Calculated properties

r2SCAN predicts that Ti3VN (P2/m) has a unit-cell volume of 69.25 Å³ and a number of formula units Z of 1.
PBEsol gives BaLuCuSe3 (Cmcm) a unit-cell volume of 578.7 Å³ and a number of atoms in the cell of 24.
r2SCAN predicts that LiHf20Ag3Sn12 (P-31m) has a unit-cell volume (Z = 1) of 750.6 Å³.
vdW-DF-cx gives RuAsSe (Pc) a unit-cell volume of 210.2 Å³, a number of formula units Z of 4 and a volume per atom of 17.52 Å³.